Computed values

Formula  Space group  Case  Theory  Remark  Result  measured
Be4MgS5  No. 82  -  r2SCAN meta-GGA  -  mean linear thermal expansion at 300 K in the full quasi-harmonic approximation by r2SCAN 7.1 10⁻⁶/K; share of the positive part of the expansion at 300 K that modes with a negative Grüneisen parameter cancel, by r2SCAN 2 %  -
S3Sb4SeTe2  No. 6  isolated sheet, 2 monolayers  PBE+D3(BJ)  doubtful  cleavage energy 0.4 J/m²  -
CuPbSc  No. 216  -  r2SCAN meta-GGA  -  volume 21 Å³ per atom  -
InN2Sc  No. 123  biaxially strained by -2% in the (001) plane  DFT (PBEsol)  without LO-TO splitting  top optical phonon 482 cm⁻¹  -
pyrite-type RhS2  -  -  anisotropic Eliashberg theory in PBEsol  -  superconducting temperature by anisotropic Eliashberg theory 23.0 K  -
La2O(CN2)2  Pm  -  r2SCAN+rVV10  -  volume 15 Å³ per atom  -
HHf2Ir3Zr3  No. 193  -  a learned potential, quasi-harmonic to first order, on a structure that the potential relaxed and DFT didn't  -  thermal expansion along c at 300 K by a learned potential 16.7 10⁻⁶/K  -
Ni2Si  I4/mmm  -  r2SCAN meta-GGA  -  resistivity at 300 K 5 μΩ cm  Ni2Si (orthorhombic, Pnma): resistivity 25 μΩ cm (approximate)
Ga2InSrTl  No. 119  -  r2SCAN meta-GGA  -  energy of formation -0.4 eV per atom  -
As2CsLiO6  No. 1  -  r2SCAN meta-GGA  -  volume 18 Å³ per atom  -
Cl2Os  No. 58  temperature: 300  Boltzmann equation in PET-OMAD (on a structure that the potential relaxed and DFT didn't)  -  free path beyond which half of the heat is carried at 300 K by the Boltzmann equation in a learned potential 61.3 nm  -
La4Pb3  No. 220  -  r2SCAN+rVV10  -  density 8.14 g/cm³; cohesive energy 4.59 eV/atom; states at Fermi level 0.053 per eV per atom  -